Simulation summary

With DFT (LDA), we obtain for intermetallic ZrZn (No. 221) a density of states within about 0.2 eV of the Fermi level of 0.284 states/eV per atom. Calculations on manganese rhodium hydride (MnRh2H) (No. 119) with DFT-r2SCAN yield an energy of formation of -0.2 eV/atom. Calculations on a 2D sheet of platinum sulfide (PtS2) (No. 164) (2 layers thick) with PBE+D3(BJ) yield a cleavage energy of 0.6 J/m2. Calculations on a 2D sheet of hafnium zirconium selenide (Hf2ZrSe6) (No. 12) (1L) with PET-MAD-S 1.6+D3(BJ) (machine-learned potential) yield a cleavage energy of 0.3 J/m2. With DFT-HSE06, we obtain for HfI2Cl (No. 38) an energy above competing phases of 12 meV/atom. Calculations on WIrPt (Pnma) with DFT-r2SCAN yield a density of 21.19 g/cm³, an energy above competing phases of 75 meV/atom, a cohesive energy of 7.21 eV/atom and a states at Fermi level of 0.69 per eV per atom. Calculations on Li7N2Br (No. 38) with r²SCAN+rVV10 yield a computed band gap of 2.0 eV. With HSE06+D3(BJ)-ATM, we obtain for tantalum gallium nitride (TaGaN2) (No. 156) a computed band gap of 0.0 eV.